Computed values

Formula & Symmetry & Case & Functional & Remark & Result \\
\hline
Ca4Pd2Zn3 & C2/m & - & DFT (r2SCAN) & - & imaginary part of the interband dielectric function at 3 eV 3.7; imaginary part of the interband dielectric function at 5 eV 3.9 \\
rhombohedral CdGa$_{30}$P$_{30}$S & R3, No. 146 & - & r2SCANh & - & enthalpy of formation -0.55 eV atom⁻¹ \\
orthorhombic MgHg$_2$S$_3$ & Cmc2$_1$, No. 36 & - & r2SCAN+rVV10 & - & density-of-states mass of conduction electrons 0.15 m_e; effective density of states for electrons at T = 300 K 1.5e+18 cm⁻³; energy offset of the second conduction band from the first 1.34 eV; hole effective mass 1.2 m_e; m*$_{DOS}$,h 1.8 m_e; N$_V$ (300 K) 5.9e+19 cm⁻³ \\
monoclinic CuZn$_2$TeO$_6$ & P2$_1$/c, No. 14 & - & r2SCAN and HSE06 & - & clamped-ion dielectric permittivity ε(∞) 4.18; lattice contribution to the permittivity ε$_{latt}$ 10.8; refractive index n 2.04; birefringence 0.098; optical reflectivity at photon energies below E$_g$ 0.118; electronic polarisability 13.2 Å³ per formula unit \\
wurtz-stannite Ag$_2$CdSnS$_4$ & - & - & r2SCAN+rVV10 & - & √⟨u²⟩ per Cartesian component for Ag at 298 K 0.200 angstrom; √⟨u²⟩ per Cartesian component for Cd at 298 K 0.155 angstrom; √⟨u²⟩ per Cartesian component for Sn at 298 K 0.121 angstrom; √⟨u²⟩ per Cartesian component for S at 298 K 0.144 angstrom \\
monoclinic Cu$_2$ZnSiS$_4$ & Pc, No. 7 & electrons in the conduction band & HSE06 with spin–orbit coupling & - & maximum S²σ/τ at 300 K 12 ×10¹⁰ W/(m K² s); maximum S²σ/τ at 600 K 31 ×10¹⁰ W/(m K² s); maximum S²σ/τ at 900 K 50 ×10¹⁰ W/(m K² s) \\
ε-Cu$_3$Sn & Pmmn, No. 59 & ε$_{biax}$ = -2.4% in the (010) plane & MACE-MPA-0 (machine-learned potential) & - & lowest q = 0 optical phonon frequency ν$_{opt}$ (minus sign if imaginary) 93.25 cm^-1 \\
cubic HfRu(110)/trigonal ZrS$_2$(0001) & - & - & r2SCAN+rVV10 & - & shortest interfacial contact distance 2.34 angstrom; interface dipole potential step ΔV -0.88 eV \\
tetragonal MgAg$_2$Cu & I4/mmm, No. 139 & ε$_{biax}$ = -1.2% in the (110) plane & PET-OMAD-S (machine-learned potential) & without LO-TO splitting & highest phonon wavenumber at q = 0 (without LO–TO splitting) 278 cm^-1 \\
CaMn2O4 & Pbcm & - & hybrid DFT (HSE06) & - & computed band gap E$_g$ 3.65 eV \\
monoclinic Na$_3$LiPt$_2$O$_6$ & C2/m, No. 12 & - & hybrid DFT (HSE06) & - & computed smallest direct gap 3.78 eV; computed band gap in the presence of spin-orbit coupling 3.52 eV; computed minimum direct band gap with spin-orbit coupling 3.67 eV \\
hexagonal ZrNiAs & P6$_3$/mmc, No. 194 & - & DFT (r2SCAN) & - & Re(ε) at 633 nm 9.3; imaginary part of the relative permittivity at 633 nm 23 \\
hexagonal CoNi & P$\bar{6}$m2, No. 187 & - & r2SCAN with spin–orbit coupling & - & m$_{orb}$(Co) for M ∥ c 0.070 Bohr magnetons; m$_{orb}$(Ni) for M ∥ c 0.045 Bohr magnetons; μ$_{orb}$ of Co (spins ∥ a) 0.068 Bohr magnetons; μ$_{orb}$ of Ni (spins ∥ a) 0.041 Bohr magnetons \\
monoclinic MgCdZnO$_3$ & C2/m, No. 12 & $\mathrm{Ca_{Mg}}$, site fraction 1/6 & DFT (r2SCAN) & - & lattice constant a 13.83 angstrom; cell parameter along the b axis 3.111 angstrom; unit cell dimension c 6.299 angstrom; mean dopant–neighbour distance over the 6 closest atoms 2.323 angstrom; volume change per atom 1.869 % \\
tetragonal Cu$_2$AuSnSe$_4$ & I$\bar{4}$2m, No. 121 & - & DFT (r2SCAN) & - & electric field gradient V$_{zz}$ at Cu -0.74 ×10²¹ V/m²; EFG asymmetry parameter η at the Cu site 0.00; Cu NQCC (absolute value) 3.96 MHz; highest nuclear quadrupole resonance frequency of copper 1.98 MHz; electric field gradient V$_{zz}$ at Sn -2.91 ×10²¹ V/m²; EFG asymmetry parameter η at the Sn site 0.00 \\
tetragonal MnZn$_2$ & I4/mmm, No. 139 & - & DFT (r2SCAN) & - & reflectance at a wavelength of 450 nm 50 %; reflectance at a wavelength of 550 nm 59 %; reflectance at a wavelength of 633 nm 62 %; reflectance at a wavelength of 650 nm 62 % \\
monoclinic Al$_2$Te$_3$ & Cc, No. 9 & - & DFT (r2SCAN) & - & lowest q = 0 optical phonon frequency ν$_{opt}$ (minus sign if imaginary) 45.62 cm^-1; mean high-frequency relative permittivity 7.094; long-wavelength index of refraction (isotropic average) 2.663 \\
orthorhombic GeGa$_2$O$_4$ & Ama2, No. 40 & ε$_{biax}$ = -1% in the (010) plane & HSE06+BSE & - & E$_b$ (lowest direct exciton) 0.666 eV; spectral position of the lowest-energy bright exciton 4.042 eV; n at 589 nm including e–h interaction 2.098 \\
a-ZrO$_2$ with a largely disordered Y$_3$Ru metal gate, with 2 interfacial O atoms per nm² & - & - & DFT (r2SCAN) & a learned potential made the glass; this method failed its lab check & effective work function 3.661 eV \\
Cu4Zn2Ge & Cmmm & - & DFT (r2SCAN) & - & 3d-projected local density of states at the Fermi level per eV per copper atom 0.11; 3d-projected local density of states at the Fermi level per eV per zinc atom 0.007; 4s-projected local density of states at the Fermi level per eV per germanium atom 0.051; 4p-projected local density of states at the Fermi level per eV per germanium atom 0.53 \\
monoclinic KFe(SO$_4$)$_2$·H$_2$O & P2$_1$/m, No. 11 & - & r2SCAN+U & - & electric field gradient V$_{zz}$ at H 3.62 ×10²¹ V/m²; EFG asymmetry parameter η at the H site 0.10; H NQCC (absolute value) 0.250 MHz; highest nuclear quadrupole resonance frequency of hydrogen 0.194 MHz \\
orthorhombic SrCaHf$_2$O$_6$ & Imm2, No. 44 & - & DFT-PBEsol & - & lowest q = 0 optical phonon frequency ν$_{opt}$ (minus sign if imaginary) 29.19 cm^-1; mean high-frequency relative permittivity 4.469; long-wavelength index of refraction (isotropic average) 2.114 \\
BiMg2MnO6 & R3 & (2-1-13) surface, ending in Mg over O, from the bulk band edges & hybrid DFT (HSE06) & - & surface ionization potential 6.10 eV \\
tetragonal V$_5$Cu & P4/mmm, No. 123 & - & hybrid DFT (HSE06) & - & volume 12.9 Å³ per atom \\